DFT results

Mo2SSeTe2, Bi substituting for Se in a sheet, 1 in 6 / r2SCAN+D3(BJ)-ATM / total magnetization of the cell 1 μ_B / maximum local spin moment 0.245 μ_B
Pd$_2$P$_2$O$_7$ (C2/c), Ga substituting for Pd (site 2 of 2), 1 in 8 / GGA-PBEsol / total magnetization of the cell 0.946 μ_B / maximum local spin moment 0.351 μ_B
tetragonal BaWO$_4$, Cs substituting for Ba, 1 in 4 / DFT-LDA / total magnetization of the cell 0.998 μ_B / maximum local spin moment 0.091 μ_B
alpha-As2Te3 (C2/m), W substituting for As (6-fold site), 1 in 12 / DFT-LDA (remark: doubtful: the moment doesn't fit the electron count, so bands are partly filled on this k-mesh) / total magnetization of the cell 2.558 μ_B / maximum local spin moment 1.869 μ_B
LiSnBr$_3$ (P$\bar{1}$), S substituting for Br (next to 1 Li), 1 in 18 / DFT-LDA / total magnetization of the cell 1 μ_B / maximum local spin moment 0.287 μ_B
In$_2$Si$_2$O$_7$ (C2/m), Cu substituting for Si, 1 in 6 / GGA-PBEsol / total magnetization of the cell 3 μ_B / maximum local spin moment 1.046 μ_B
RbCrSe$_2$ (R$\bar{3}$m), neutral Cr self-interstitial, 28-atom cell / MS0 / total magnetization of the cell 21 μ_B / maximum local spin moment 3.093 μ_B
In2GaAl3Sb6 (P-4m2), neutral Al interstitial, 24-atom cell / GGA-PBEsol (remark: doubtful) / total magnetization of the cell 0.218 μ_B / maximum local spin moment 0.042 μ_B
α-NiMoO$_4$, Pd substituting for Ni (site 2 of 2), 1 in 4 / GGA-PBEsol / total magnetization of the cell 8 μ_B / maximum local spin moment 1.534 μ_B
Zn$_2$HfO$_4$ (Imma), Sb substituting for Zn (4-fold site), 1 in 8 / GGA-PBEsol (remark: doubtful: the moment doesn't fit the electron count, so bands are partly filled on this k-mesh) / total magnetization of the cell 0.835 μ_B / maximum local spin moment 0.226 μ_B
Li12Cu3Se2Br13 (Cm), far pair / TM (remark: doubtful: the moment doesn't fit the electron count, so bands are partly filled on this k-mesh) / total magnetization of the cell 0.954 μ_B / maximum local spin moment 0.409 μ_B